Calculated properties

Formula & Space group & Theory & Result \\
\hline
YPd & Cmcm & HSEsol & unit cell volume (Z = 4) 173.7 Å³ \\
PtAu2 & P-3m1 & EAM (force field) & unit cell volume (3 atoms) 52.90 Å³ \\
TiGaF$_{6}$ & R$\bar{3}$ & SevenNet-0 (machine-learned potential) & unit cell volume (hexagonal axes) 342.6 Å³; number of formula units Z 3 \\
RbNa$_{2}$Bi & Fm$\bar{3}$m & HSE06 & unit cell volume (Z = 4) 517.9 Å³ \\
MgAsO$_{3}$ & R$\bar{3}$ & r2SCAN+D4 & unit cell volume (hexagonal axes, 30 atoms) 313.1 Å³; volume per atom 10.44 Å³ \\
Sc$_{2}$BiAs & R$\bar{3}$m & r2SCAN+rVV10 & unit cell volume (hexagonal axes) 280.0 Å³; number of formula units Z 3 \\
LaNi$_{2}$BiSi & I4mm & PET-OMat-S (machine-learned potential) & unit cell volume 195.0 Å³; number of formula units Z 2 \\
Sc$_{6}$SiGeC$_{2}$ & Fm$\bar{3}$m & LDA & unit cell volume 657.3 Å³; number of formula units Z 4; volume per atom 16.43 Å³ \\
Ag$_{2}$SiTe$_{3}$ & Cmc2$_{1}$ & r2SCAN+rVV10 & unit cell volume (Z = 4) 717.4 Å³; volume per atom 29.89 Å³ \\
Sc$_{3}$PTe$_{2}$ & I4/mmm & TM & unit cell volume 274.0 Å³; number of atoms in the cell 12 \\
tungsten diboride (WB$_{2}$) & R$\bar{3}$m & BEEF-vdW & unit cell volume (hexagonal axes, Z = 6) 166.4 Å³ \\
Ni3GeSb & Pnma & r²SCAN & unit cell volume (20 atoms) 276.6 Å³ \\
CoNiGeSi & Pmm2 & SevenNet-0 (machine-learned potential) & unit cell volume (4 atoms) 48.91 Å³; volume per atom 12.23 Å³ \\
Rb$_{2}$LiBi & Cmcm & HISS & unit cell volume 664.2 Å³; number of atoms in the cell 16 \\
rock-salt sodium fluoride & - & SevenNet-0+D3(BJ) (machine-learned potential) & unit cell volume (Z = 4) 98.99 Å³ \\
CuOsO$_{3}$ & I4$_{1}$22 & r2SCAN+U & unit cell volume (Z = 8) 514.0 Å³ \\
ZnAlAsS & R3m & PET-OMAD-S+D3(BJ) (machine-learned potential) & unit cell volume (hexagonal axes, 12 atoms) 245.7 Å³; volume per atom 20.47 Å³ \\
In$_{4}$P$_{3}$Sb & Amm2 & r2SCAN+D3(BJ)-ATM & unit cell volume 442.5 Å³; number of formula units Z 2; volume per atom 27.66 Å³ \\
thortveitite-type indium disilicate & - & GGA-PBE & unit cell volume (22 atoms) 273.2 Å³ \\
1T-niobium diselenide & P$\bar{3}$m1 & HSE06+D3(BJ) & unit cell volume 59.82 Å³; number of atoms in the cell 3 \\
TiZrGe & Pmm2 & SevenNet-0 (machine-learned potential) & unit cell volume (Z = 2) 111.3 Å³ \\
Au$_{2}$Ni$_{3}$AgIn$_{2}$ & C222 & SevenNet-0 (machine-learned potential) & unit cell volume (Z = 2) 256.1 Å³; volume per atom 16.00 Å³ \\
Sc$_{3}$Ga$_{2}$N$_{5}$ & I4/mmm & GGA-PBEsol & unit cell volume 212.3 Å³; number of formula units Z 2; volume per atom 10.62 Å³ \\
TlGaSe2 & Pmn21 & N12 & unit cell volume (8 atoms) 207.4 Å³ \\